r2SCAN predicts that sodalite-type Ga3Na4Ge3O12Cl has a frequency of the strongest IR mode of 779 cm⁻¹, an integrated intensity of the strongest infrared absorption band of 4976 km/mol, an IR intensity summed over all modes of 10344 km/mol and a max. polar LO freq. of 854 cm⁻¹.

r²SCAN+D3(BJ)+SOC predicts that a neutral Sc vacancy (V_Sc) in intermetallic Sc2ZrIr9 (P4/mmm) (24-atom cell, from the pure elements) (remark: doubtful: it includes the strain energy of another functional's geometry) has an energy of formation of 5.36 eV.

vdW-DF-cx predicts that Ru2O2BrCl3 (C2) has a calculated Eg of 0.00 eV.

HSE06 predicts that CaMg5(CO3)(PO4)3(OH) (P-1) has a calculated smallest direct gap of 7.21 eV and a calculated band gap in the presence of spin-orbit coupling of 7.19 eV.

r²SCAN+rVV10 predicts that GeSb2O7 (C2/c) has a ΔEf of -1.59 eV per atom.

LDA predicts that davemaoite (CaSiO3) (Pm-3m) has a CBM effective mass of 0.42 m_0.

r2SCAN gives intermetallic SrLaAl (P63/mmc) an occupation n_5d per La atom of 2.5, a barycentre of the filled part of the La 5d band referenced to the Fermi energy of -1.21 eV, an occupation n_4f per La atom of 0.1, a barycentre of the filled part of the La 4f band referenced to the Fermi energy of -0.74 eV, an occupation n_3p per Al atom of 2.7 and a barycentre of the filled part of the Al 3p band referenced to the Fermi energy of -1.04 eV.

r²SCAN+rVV10 predicts that a W substitutional on Hf (W_Hf) (site 2 of 2) in Hf3Ta4C7 (hafnium tantalum carbide) (P-1) (1 in 6) has a substitution energy of 2.90 eV.